Simulation summary

LiBiS2 in I41/amd was studied in DFT-HSE06, where its calculated minimum vertical gap between the valence and conduction bands equals 1.21 eV.